Calculated properties

At the DFT-PBEsol level, Ta2Nb2C3 in R3m shows an intrinsic resistivity at 300 K of 68.7 uOhm cm. At the DFT-r2SCAN level, Heusler Ni2ZrGa shows an intrinsic resistivity at 300 K of 120.0 uOhm cm. At the DFT-PBEsol level, HfZrCS in P-6m2 shows an intrinsic resistivity at 300 K of 12.9 uOhm cm. According to DFT-r2SCAN, IrAl in Pm has an intrinsic resistivity at 300 K of 24.2 uOhm cm.